First-principles data

Crystal  Symmetry  Theory  Remark  Result
monoclinic NiMg2N2  #12  DFT-PBEsol  -  volume of the unit cell 234.8 Å³; number of atoms in the cell 20
monoclinic Cu3TlTe2  #12  DFT-r2SCAN  -  volume of the unit cell (Z = 4) 552.2 Å³
tetragonal InThLa2  #123  DFT-r2SCAN  -  volume of the unit cell 126.8 Å³; number of atoms in the cell 4
NbAsS  Immm  DFT-r2SCAN  -  volume of the unit cell 211.3 Å³; number of atoms in the cell 12; volume per atom 17.61 Å³
rhombohedral H3Cu2O3Cl  #166  MACE-MPA-0 (machine-learned potential)  -  volume of the unit cell (hexagonal axes, 54 atoms) 597.6 Å³
trigonal Hf15Sc6C19  #147  DFT-r2SCAN  -  volume of the unit cell (40 atoms) 533.2 Å³
cubic InNiRuSc  #216  BLYP  -  volume of the unit cell 270.7 Å³; number of atoms in the cell 16
orthorhombic chlorine (Cl)  #61  r2SCAN+rVV10  doubtful: it relaxed to a cell whose proportions differ from the given one's by over 8%  volume of the unit cell 423.7 Å³; number of atoms in the cell 16; volume per atom 26.48 Å³
orthorhombic Al3Cu2FeZrSc2  #38  DFT-r2SCAN  -  volume of the unit cell (18 atoms) 298.6 Å³
rhombohedral Zn6MgO7  #160  MACE-MPA-0 (machine-learned potential)  -  volume of the unit cell (hexagonal axes, Z = 3) 520.6 Å³
RbOH  Cmc21  DFT-r2SCAN  -  volume of the unit cell 188.5 Å³; number of atoms in the cell 12
Ag3Mg2SbO6  R-3c  DFT-r2SCAN  -  volume of the unit cell (hexagonal axes, 72 atoms) 929.5 Å³; volume per atom 12.91 Å³
NbZrSe2Te2  Cm  r2SCAN+D3(BJ)  -  volume of the unit cell (Z = 2) 311.5 Å³; volume per atom 25.96 Å³
hexagonal AlTi6SiC4  #187  WC  -  volume of the unit cell 146.6 Å³; number of formula units Z 1; volume per atom 12.21 Å³
monoclinic KAuN4O12  #14  DFT-r2SCAN  -  volume of the unit cell 522.0 Å³; number of formula units Z 2
tetragonal GaIr2Zr  #139  DFT-r2SCAN  -  volume of the unit cell (Z = 2) 126.4 Å³